Simulation summary

VBr2 in P-3m1 was studied in r²SCAN+U+rVV10, where its unit-cell volume equals 76.74 Å³ and its number of atoms in the cell equals 3.

Ti5Fe4Au in #123 was studied in SevenNet-0 (machine-learned potential), where its unit-cell volume (Z = 1) equals 139.1 Å³.

C4H8Br4Si in #114 was studied in r²SCAN+rVV10, where its unit-cell volume (34 atoms) equals 497.8 Å³.

Ba2SrTe3 in #164 was studied in DFT (r2SCAN), where its unit-cell volume (6 atoms) equals 251.1 Å³.

HfZr5N6 in P-62m was studied in PET-OMat-S (machine-learned potential), where its unit-cell volume (12 atoms) equals 158.3 Å³.

Within DFT-PBE, Al4As3P in #215 is found to have a unit-cell volume (8 atoms) of 182.7 Å³.

Within DFT-PBE, BaLaAu2 in #225 is found to have a unit-cell volume (16 atoms) of 469.3 Å³.

Within revTPSS, YAg2Al2 in #139 is found to have a unit-cell volume (Z = 2) of 197.1 Å³ and a volume per atom of 19.71 Å³.

KDyO2 in #166 was studied in optB86b-vdW, where its unit-cell volume (hexagonal axes) equals 191.2 Å³, its number of formula units Z equals 3 and its volume per atom equals 15.93 Å³.

Hf3ZrO8 in #25 was studied in PET-MAD-S 1.6 (machine-learned potential), where its unit-cell volume equals 133.9 Å³ and its number of atoms in the cell equals 12.

SnSi7 in #35 was studied in PET-OMAD-S (machine-learned potential), where its unit-cell volume equals 364.3 Å³ and its number of formula units Z equals 2.

BaSrZr2O6 in #121 was studied in SevenNet-0 (machine-learned potential), where its unit-cell volume equals 297.6 Å³, its number of atoms in the cell equals 20 and its volume per atom equals 14.88 Å³.

Within DFT (r2SCAN), BaNi2As2 in #123 is found to have a unit-cell volume (Z = 1) of 99.40 Å³.

Within DFT-PBE, BeP2O6 in I4122 is found to have a unit-cell volume (Z = 4) of 871.2 Å³.

ZnHgTe2 in #156 was studied in r²SCAN+SOC, where its unit-cell volume equals 254.5 Å³, its number of formula units Z equals 2 and its volume per atom equals 31.81 Å³.

VTaMoC3 in #156 was studied in DFT-PBEsol, where its unit-cell volume (Z = 1) equals 59.95 Å³.